Computed values

orthorhombic IrBaAs2 (Cmcm) by DFT-PBEsol -> cell volume 354.7 Å³, number of formula units Z 4
hexagonal BiCaLi (P6_3mc) by DFT-PBEsol -> cell volume (Z = 2) 188.5 Å³
CaBe8N6 (I4/mmm) by DFT (r2SCAN) -> cell volume 258.6 Å³, number of atoms in the cell 30
tetragonal ZnAu6Pd (I4/mmm) by DFT (r2SCAN) -> cell volume 268.0 Å³, number of atoms in the cell 16, volume per atom 16.75 Å³
orthorhombic W2Si3Ge (Amm2) by DFT-PBEsol -> cell volume 165.5 Å³, number of formula units Z 2, volume per atom 13.79 Å³
tetragonal Ir4In2EuGe4 (I-42m) by DFT (r2SCAN) -> cell volume (Z = 2) 419.8 Å³
tetragonal GaZrGe2 (I4/mmm) by DFT-PBEsol -> cell volume 139.1 Å³, number of formula units Z 2
Sc2TiN3 (P-3m1) by r2SCAN+SOC -> cell volume (6 atoms) 63.78 Å³, volume per atom 10.63 Å³
tetragonal Ti2Ta2GeSi (P4mm) by SevenNet-0 (machine-learned potential) -> cell volume 98.44 Å³, number of formula units Z 1
orthorhombic Zr2HfTi (Cmmm) by DFT-PBEsol -> cell volume 165.9 Å³, number of formula units Z 2
monoclinic RuLa2Ca (C2/m) by DFT (r2SCAN) -> cell volume 516.3 Å³, number of atoms in the cell 16, volume per atom 32.27 Å³
tetragonal YCa4As3 (I4/mcm) by DFT-PBE -> cell volume 849.6 Å³, number of formula units Z 4, volume per atom 26.55 Å³
trigonal TlPbCsCl6 (P312) by DFT-PBEsol -> cell volume (Z = 1) 332.8 Å³
Ag2FeSnSeS3 (Pmn21) by PET-OMat-S (machine-learned potential) (remark: not the ground state) -> cell volume 383.6 Å³, number of atoms in the cell 16
triclinic BiAs7O12 (P1) by SevenNet-0+D3(BJ) (machine-learned potential) -> cell volume (Z = 1) 307.6 Å³, volume per atom 15.38 Å³
CoCuAl5 (R3m) by DFT (r2SCAN) -> cell volume (hexagonal axes) 296.0 Å³, number of formula units Z 3
orthorhombic ZnCPN (Fdd2) by PET-OMAD-S (machine-learned potential) -> cell volume 1133 Å³, number of atoms in the cell 64
tetragonal LaOI (P4/nmm) by PBE+D3(BJ) -> cell volume (Z = 2) 153.9 Å³, volume per atom 25.65 Å³
rhombohedral SnCdO3 (R32) by DFT-PBEsol -> cell volume (hexagonal axes) 388.9 Å³, number of atoms in the cell 30, volume per atom 12.96 Å³
orthorhombic Ni5Co4Fe3 (Pmmm) by DFT-PBE -> cell volume (Z = 1) 133.3 Å³, volume per atom 11.11 Å³
tetragonal AlHg2CuSe4 (I-42m) by DFT (r2SCAN) -> cell volume (Z = 2) 405.7 Å³
Nd2CoS (R-3m) by DFT (r2SCAN) -> cell volume (hexagonal axes) 292.3 Å³, number of atoms in the cell 12, volume per atom 24.36 Å³
orthorhombic CoCaOS (Cmc2_1) by DFT (r2SCAN) -> cell volume 266.0 Å³, number of formula units Z 4
monoclinic Al8In2P5Sb2As3 (Cm) by MACE-MPA-0 (machine-learned potential) -> cell volume 959.9 Å³, number of formula units Z 2